{"formula": "ScMoFe", "sg": "Imma, No. 74", "xc": "PBEsol+DMFT", "Sommerfeld parameter γ [mJ/(mol K²)]": 14.106}
{"formula": "Ti4C2SbS", "sg": "P-6m2", "xc": "r2SCAN", "energy above the convex hull [meV per atom]": 8, "cohesive energy Ec [eV/atom]": 6.03, "electronic DOS g(EF) [per eV per atom]": 0.43, "Sommerfeld parameter γ from the bare DOS at EF [mJ/(mol K²)]": 8.08, "volumetric mass density [g/cm³]": 5.60, "formation enthalpy with spin-orbit coupling [eV/atom]": -1.095}
{"formula": "Dy₂CdTe₄", "sg": "Fd3̄m, No. 227", "xc": "r2SCAN+rVV10", "lattice vibrational entropy at 50 K [J/(mol K)]": 66.5, "lattice vibrational entropy at 100 K [J/(mol K)]": 151.9, "lattice vibrational entropy at 200 K [J/(mol K)]": 261.1, "lattice vibrational entropy at 298 K [J/(mol K)]": 329.0, "lattice vibrational entropy at 600 K [J/(mol K)]": 449.4, "lattice vibrational entropy at 1000 K [J/(mol K)]": 538.3}
{"formula": "Pd₂PtAu₆", "sg": "C2/m, No. 12", "xc": "r2SCAN", "energy above the convex hull [meV per atom]": 61, "cohesive energy Ec [eV/atom]": 3.85, "electronic DOS g(EF) [per eV per atom]": 0.32, "Sommerfeld parameter γ from the bare DOS at EF [mJ/(mol K²)]": 6.84, "volumetric mass density [g/cm³]": 17.45, "formation enthalpy with spin-orbit coupling [eV/atom]": -0.028}
{"formula": "copper(II) hexafluoroantimonate (CuSb2F12)", "sg": "P1̄, No. 2", "xc": "r2SCAN+rVV10", "lattice vibrational entropy at 50 K [J/(mol K)]": 36, "lattice vibrational entropy at 100 K [J/(mol K)]": 111, "lattice vibrational entropy at 200 K [J/(mol K)]": 252, "lattice vibrational entropy at 298 K [J/(mol K)]": 364, "lattice vibrational entropy at 600 K [J/(mol K)]": 596, "lattice vibrational entropy at 1000 K [J/(mol K)]": 778}
{"formula": "alpha-osmium tetraphosphide (OsP4)", "xc": "r2SCAN", "Cv (T = 50 K) [J/(mol K)]": 10.5, "Cv (T = 100 K) [J/(mol K)]": 37.0, "Cv (T = 200 K) [J/(mol K)]": 80.0, "Cv (T = 298 K) [J/(mol K)]": 100.0, "Cv (T = 600 K) [J/(mol K)]": 117.5, "Cv (T = 1000 K) [J/(mol K)]": 122.0}
{"formula": "V₁₂GaGe₃", "sg": "Pmmm, No. 47", "xc": "r2SCAN", "energy above the convex hull [meV per atom]": 14, "cohesive energy Ec [eV/atom]": 4.75, "electronic DOS g(EF) [per eV per atom]": 1.20, "Sommerfeld parameter γ from the bare DOS at EF [mJ/(mol K²)]": 45.1, "volumetric mass density [g/cm³]": 7.00}
{"formula": "CuCdBeAlTe4", "sg": "I-4", "xc": "first-order quasi-harmonic phonons in HSE06 (with r2SCAN's k-mesh correction)", "mean linear thermal expansivity αV/3 at 300 K from HSE06 [ppm/K]": 9.2, "HSE06 average coefficient of linear thermal expansion between 300 and 1000 K [ppm/K]": 9.9, "HSE06 Grüneisen parameter γ at 300 K": 0.99, "HSE06 thermal pressure coefficient at 300 K [MPa/K]": 1.36, "HSE06 bulk modulus (Reuss average) at 300 K [GPa]": 48.5, "constant-pressure heat capacity Cp at 300 K (HSE06) [J/(mol K)]": 186.4}
{"formula": "TiSn₂O₄", "sg": "P4₂/mbc, No. 135", "xc": "r2SCAN", "lattice vibrational entropy at 50 K [J/(mol K)]": 19.6, "lattice vibrational entropy at 100 K [J/(mol K)]": 52.5, "lattice vibrational entropy at 200 K [J/(mol K)]": 116.2, "lattice vibrational entropy at 298 K [J/(mol K)]": 167.3, "lattice vibrational entropy at 600 K [J/(mol K)]": 275.8, "lattice vibrational entropy at 1000 K [J/(mol K)]": 361.9}
{"formula": "Y₃NiZn₂Al₃", "sg": "P6̄2m, No. 189", "xc": "PBEsol+DMFT", "Sommerfeld parameter γ [mJ/(mol K²)]": 14.193}
{"formula": "TbIrSi", "sg": "Pnma", "xc": "r2SCAN", "remark": "4f levels left out", "energy above the convex hull [meV per atom]": 0.0, "electronic DOS g(EF) [per eV per atom]": 0.36, "Sommerfeld parameter γ from the bare DOS at EF [mJ/(mol K²)]": 2.55, "volumetric mass density [g/cm³]": 11.69, "formation enthalpy with spin-orbit coupling [eV/atom]": -1.141}
{"formula": "Ir₇Ni", "sg": "Fm3̄m, No. 225", "case": "+3% [110] uniaxial strain, lateral dimensions fixed", "xc": "PBEsol+DMFT", "Sommerfeld parameter γ [mJ/(mol K²)]": 39.288}
{"formula": "CoWAs₂", "sg": "P6₃/mmc, No. 194", "xc": "PBEsol+DMFT", "Sommerfeld parameter γ [mJ/(mol K²)]": 6.448}
{"formula": "In₃V₂NiSe₆", "sg": "P6̄2m, No. 189", "xc": "PBEsol+DMFT", "Sommerfeld parameter γ [mJ/(mol K²)]": 63.37}
{"formula": "PtO", "sg": "P42/mmc", "xc": "r2SCAN", "wavenumber of the lowest-lying optical phonon at the Brillouin zone centre (negative if imaginary) [cm-1]": 135.7, "average linear thermal expansion coefficient at 300 K [ppm/K]": 4.602, "α⊥c(300 K) [ppm/K]": 3.650, "linear thermal expansivity along c at 300 K [ppm/K]": 6.506, "Grüneisen parameter at 300 K": 1.173, "Cp at 300 K [J/(mol K)]": 37.94}
{"formula": "VFeCoNi", "sg": "Pmmm", "xc": "r2SCAN", "energy above the convex hull [meV per atom]": 83, "cohesive energy Ec [eV/atom]": 4.81, "electronic DOS g(EF) [per eV per atom]": 0.44, "Sommerfeld parameter γ from the bare DOS at EF [mJ/(mol K²)]": 4.16, "volumetric mass density [g/cm³]": 8.25}